First-principles data

Crystal & Space group & Theory & Result \\
\hline
Sn$_3$GaTi$_3$Zr$_2$ & No. 193 & DFT (r2SCAN) & density 7.10 g/cm³; energy above competing phases 64 meV/atom; cohesive energy 4.75 eV/atom; states at Fermi level 0.72 per eV per atom \\
Heusler Cu2ZrAl & Fm-3m & anisotropic Eliashberg theory in PBEsol & superconducting temperature by anisotropic Eliashberg theory 0.1 K \\
Li$_2$KPS$_4$ & No. 121 & r2SCAN+rVV10 & theoretical band gap 2.72 eV \\
PdOsRe$_6$ & No. 187 & DFT (r2SCAN) & density 20.19 g/cm³; energy above competing phases 17 meV/atom; cohesive energy 7.23 eV/atom; states at Fermi level 0.75 per eV per atom \\